First-principles data

| crystal | symmetry | system | functional | Seebeck coefficient at 300 K (doping 1e+18 per cm³) [μV/K] | Seebeck coefficient at 300 K (doping 1e+19 per cm³) [μV/K] | Seebeck coefficient at 300 K (doping 1e+20 per cm³) [μV/K] | Seebeck coefficient at 300 K (doping 1e+21 per cm³) [μV/K] |
|---|---|---|---|---|---|---|---|
| Bi3In3S8 | #166 | electron transport | HSE06 + SOC | -4 | -4 | -4 | -2 |